Calculated properties

Task: estimate the r2SCAN meta-GGA result for Na$_{2}$GdTbO$_{4}$ (space group I$\bar{4}$m2).
Answer: electron effective mass in the ab plane 0.49 mₑ and electron effective mass along c 0.36 mₑ

Task: estimate the HSE06 hybrid DFT result for RbAuC$_{2}$ (space group P4/mmm).
Answer: median energy of optical transitions 6.391 eV

Q: What does HSE06 hybrid DFT give for Ag$_{2}$In$_{2}$Se$_{3}$S (001) (space group C2) (outermost layer Se, subsurface In, from the bulk band edges)?
A: The surface ionisation energy is 6.15 eV.

Task: estimate the HSE06 hybrid DFT result for magnesium boronitride (space group P4/mmm).
Answer: calculated lowest direct bandgap 1.60 eV, crystal density 2.80 g cm⁻³ and energy relative to the most stable decomposition products 91 meV/atom
Experimentally, Mg3BN3 (tetragonal, high-pressure phase) has a density of 2.8 g/cm³ (calculated from lattice parameters).

Task: estimate the r2SCAN+U result for a neutral O vacancy in Ba2CoB6O12 (space group R-3) (site 18f at 0.05 0.21 0.41, O-rich).
Answer: change in net magnetic moment 0.0 μ_B

Q: What does r2SCAN+U+rVV10 give for Mg2MnBr6 (space group P-31m)?
A: The M$_{tot}$ (monolayer) is 5 μB per formula unit, the geometric thickness of one layer (without vdW radii) is 3.02 Å, the relaxation strain of the exfoliated layer is 0.0 %, the interlayer d-spacing of the bulk is 6.26 Å and the d$_{min}$ (interlayer, atom to atom) is 3.91 Å.

Q: What does r2SCAN+rVV10 shifted to the HSE06 gap give for HgNpO$_{2}$(TeO$_{3}$)$_{2}$ (space group C2/m)?
A: The index of refraction at 589 nm approximately perpendicular to the bc-plane is 2.02, the index of refraction along b at a wavelength of 589 nm is 2.03 and the n(589 nm) at 7° from c is 2.12.

Task: estimate the HSE06 hybrid DFT result for CsScP$_{2}$Se$_{7}$ (space group C2).
Answer: calculated lowest direct bandgap 2.18 eV and calculated band gap in the presence of spin-orbit coupling 2.16 eV

Q: What does r2SCAN meta-GGA give for NiPdGe$_{2}$ (space group P2$_{1}$/m)?
A: The principal component of the electric field gradient at the nickel site is -1.92 ×10²¹ V/m², the electric field gradient asymmetry η at the nickel nucleus is 0.01, the Ni quadrupolar coupling constant C$_{Q}$ (absolute value) is 7.52 MHz, the highest pure quadrupole resonance frequency of nickel is 3.76 MHz, the principal component of the electric field gradient at the palladium site is 3.20 ×10²¹ V/m² and the electric field gradient asymmetry η at the palladium nucleus is 0.21.

Q: What does r2SCAN meta-GGA give for ScWN$_{2}$ (space group P6$_{3}$/mmc)?
A: The crystal density is 10.25 g cm⁻³, the E$_{coh}$ per atom is 6.55 eV atom⁻¹ and the total density of states (TDOS) at E$_{F}$ is 0.68 per eV per atom.

Q: What does HISS+SOC give for CaMg3Bi2N6 (space group P1)?
A: The calculated lowest direct bandgap is 2.281 eV.

Task: estimate the r2SCAN meta-GGA result for In4Se3 (space group Pnnm).
Answer: magnetic moment per atom 0.00 μB/atom

Task: estimate the HSE06 hybrid DFT result for Cs$_{3}$CuHf$_{2}$Te$_{10}$ (space group P$\bar{1}$).
Answer: calculated lowest direct bandgap 1.82 eV, calculated band gap in the presence of spin-orbit coupling 1.67 eV and calculated E$_{g}$^dir (with SOC) 1.74 eV

Task: estimate the r2SCAN meta-GGA result for YLuCr$_{2}$O$_{8}$ (space group I$\bar{4}$m2) (in the ferromagnetic phase).
Answer: magnetic moment per atom 0.17 μB/atom

Task: estimate the r2SCAN meta-GGA result for KGeON (space group Pca21).
Answer: spontaneous polarisation 34.5 μC/cm2, ferroelectric switching barrier (upper bound) 158 meV/atom, upper bound on the polar well depth 158 meV/atom, upper bound on the theoretical polarization switching field 99.4 MV/cm and energy of the nonpolar reference structure relative to the polar phase 158 meV/atom

Q: What does r2SCAN+rVV10 with HSE06 band edges give for Fm-3m MgS(100) on P-3m1 CaMg2N2(0001)?
A: The valence band offset E$_{v}$(MgS) − E$_{v}$(CaMg$_{2}$N$_{2}$) is -1.68 eV and the conduction band offset E$_{c}$(MgS) − E$_{c}$(CaMg$_{2}$N$_{2}$) is -1.16 eV.